First-principles data

Gd2W3O12 (space group Pbcn) by r²SCAN shifted to the HSE06 gap → zero-frequency electronic refractive index 1.70, high-frequency dielectric constant 2.90, refractive index at a wavelength of 589 nm 1.73, Δn(λ → ∞) 0.005, optical birefringence at 589 nm 0.006, Abbe number (νd) 36
triclinic C11H7NO6 (space group P-1, triclinic) by DFT-HSE06 → theoretical band-gap energy 2.93 eV
monoclinic In4AlPAs4 (space group Cm, monoclinic), under biaxial strain of +2% in the (001) plane, other dimensions fixed by DFT-PBEsol → ΔE vs. the undeformed cell 8.777 meV/atom, average in-plane normal stress (+ tensile, − compressive) 2.553 GPa
spinel CuIr2S4 by DFT-r2SCAN → ħΩ_p 2.3 eV, rms Fermi velocity 0.26 ×10⁶ m/s, total density of states at EF (spin up + spin down) 0.50 per eV per atom, λe-ph 0.59, transport EPC parameter 0.60, energy below which phonons contribute 50% of the transport coupling constant λtr 13 meV
delafossite LaCuO2, electrons as charge carriers by r²SCAN+SOC → thermoelectric power at room temperature and a carrier density of 1e+18 cm⁻³ -574 μV K⁻¹, thermoelectric power at room temperature and a carrier density of 1e+19 cm⁻³ -376 μV K⁻¹, thermoelectric power at room temperature and a carrier density of 1e+20 cm⁻³ -188 μV K⁻¹, thermoelectric power at room temperature and a carrier density of 1e+21 cm⁻³ -56 μV K⁻¹
orthorhombic CaMg2WN4 (space group Pmn21, orthorhombic) by DFT-r2SCAN → bulk modulus of elasticity 113 GPa
InBiTe2 (space group R-3m) by DFT-r2SCAN → ΔHf -0.29 eV per atom
Ba0.5Ca1.5CuO3 (space group Immm), random alloy by DFT-r2SCAN → average barium–oxygen nearest-neighbour (NN) separation 2.66 angstrom, average calcium–oxygen nearest-neighbour (NN) separation 2.50 angstrom
monoclinic BaSr7Mo8O24 (space group P2, monoclinic) by r²SCAN+U → main component Vzz of the EFG tensor at Ba -0.88 ×10²¹ V/m², EFG asymmetry parameter η at the Ba site 0.10, Ba NQCC (absolute value) 5.01 MHz, frequency of the uppermost Ba NQR line 2.51 MHz
KNi(SO4)2 (space group P-3) by DFT-HSE06 → theoretical band-gap energy 1.15 eV
KNa2AlH6 (space group R3) by DFT-r2SCAN → basal-plane hole effective mass 4.1 m_e, mh* (∥ c) 2.0 m_e
rhombohedral Pb2CGe (space group R3m, rhombohedral) by DFT-PBEsol → atomic volume 24.8 Å3/atom
sinoite (Si2N2O), O-O pair (ON–ON) by DFT-r2SCAN → binding energy (O_N• + O_N• ⇌ (O_N-O_N)••, > 0 is attractive) -0.86 eV, binding energy (O_N′ + O_N′ ⇌ (O_N-O_N)′′, > 0 is attractive) 0.57 eV
RuSi2O6 (space group P-31m) by DFT-r2SCAN → ΔHf -2.24 eV per atom
orthorhombic Ge3Te2Se (space group Pmmn, orthorhombic), electrons as charge carriers by HSE06+SOC → thermoelectric power at room temperature and a carrier density of 1e+18 cm⁻³ -433 μV K⁻¹, thermoelectric power at room temperature and a carrier density of 1e+19 cm⁻³ -267 μV K⁻¹, thermoelectric power at room temperature and a carrier density of 1e+20 cm⁻³ -150 μV K⁻¹, thermoelectric power at room temperature and a carrier density of 1e+21 cm⁻³ -74 μV K⁻¹
tetragonal ordered InAs0.5P0.5 (space group P-4m2, tetragonal), vacant P site (VP) by r²SCAN+rVV10 with HSE06 band edges (remark: further charges may be stable) → zero-phonon line for hole capture in charge state -1 0.62 eV, structural relaxation energy after a defect of charge -1 captures a hole 0.19 eV, mean energy of the phonons coupled to hole capture by a centre of charge -1 13 meV, lower bound to the Huang-Rhys S factor for hole capture at a centre in charge state -1 14.2, classical barrier for nonradiative hole capture in charge state -1 0.24 eV, vertical emission energy for radiative hole capture by the -1 state 0.43 eV
trigonal SrB12H12 (space group P31c, trigonal), calculated at 300 K by DFT-r2SCAN → heat capacity at constant volume (Cv) 1.50 MJ/(m³ K)
rhombohedral CaMnSi2O6 (space group R-3, rhombohedral), -3% axial strain in the [11-20] direction by DFT-HSE06 → net spin moment 0.50 Bohr magnetons per atom
rhombohedral Ba2MgAu6Al (space group R-3m, rhombohedral) by DFT-r2SCAN → nearest-neighbour bond length d(Au–Al) 2.51 angstrom, nearest-neighbour bond length d(Mg–Au) 2.67 angstrom, nearest-neighbour bond length d(Ba–Au) 3.49 angstrom
fluorite-type TiH2, +1% axial strain in the [110] direction by DFT-PBEsol → near-Fermi-level density of states (DOS, window half-width ≈ 0.2 eV) 0.446 states/eV per atom, average vF 2.197 10⁵ m/s, ΔE vs. the undeformed cell -1.805 meV/atom, uniaxial stress (tension positive) -1.527 GPa
triclinic Mg4FeO5 (space group P-1, triclinic) by r²SCAN+U → theoretical minimum vertical gap between the valence and conduction bands 3.35 eV
melt-quenched amorphous P15Ge5Te45Se35 by r²SCAN+rVV10 (remark: a learned potential made the glass) → static dielectric constant κ 23.8
monoclinic AgTeO4 (space group P21/c, monoclinic) by r²SCAN shifted to the HSE06 gap → theoretical excess of the optical onset over the energy gap 0.36 eV, direct-transition absorption onset at α = 10 × 10⁴ cm⁻¹ 2.02 eV, α at 589 nm (direct transitions only) 83 per μm, ideal solar cell efficiency η (thickness L = 0.5 μm, direct absorption) 20.9 %
Sr3Ca5Mn8O24 (space group Pmc21) by r²SCAN+U → ΔHf -2.52 eV per atom
rhombohedral Cs3Rb4NaBr8 (space group R-3m, rhombohedral) by r²SCAN+rVV10 → atomic volume 41.2 Å3/atom
tetragonal CaCo2SiB (space group I4mm, tetragonal) by DFT-r2SCAN → main component Vzz of the EFG tensor at Ca -2.42 ×10²¹ V/m², EFG asymmetry parameter η at the Ca site 0.00, Ca NQCC (absolute value) 2.38 MHz, frequency of the uppermost Ca NQR line 0.511 MHz, main component Vzz of the EFG tensor at Co 0.79 ×10²¹ V/m², EFG asymmetry parameter η at the Co site 0.40
akimotoite (MgSiO3), Si-on-Mg antisite defect (SiMg) by r²SCAN with HSE06 band edges → emission linewidth at room temperature for hole capture by the +1 charge state 1.02 eV
orthorhombic ordered SrIn0.5Ga1.5 (space group Fmmm, orthorhombic) by DFT-r2SCAN → atomic volume 27.5 Å3/atom
CaTaAsO6 (space group P-31c) by DFT-r2SCAN → main component Vzz of the EFG tensor at O 8.55 ×10²¹ V/m², EFG asymmetry parameter η at the O site 0.30, O NQCC (absolute value) 5.29 MHz, frequency of the uppermost O NQR line 1.56 MHz
monoclinic Rb2Ag2NpTe4 (space group C2/m, monoclinic) by r²SCAN+rVV10 → atomic volume 33.0 Å3/atom
orthorhombic HfPS (space group Immm, orthorhombic) by DFT-r2SCAN → shortest P–P distance 2.23 angstrom, nearest-neighbour bond length d(Hf–S) 2.58 angstrom
hexagonal SrNiSb (space group P63/mmc, hexagonal) by r²SCAN+rVV10 → density of states at the Fermi energy 0.71 per eV per atom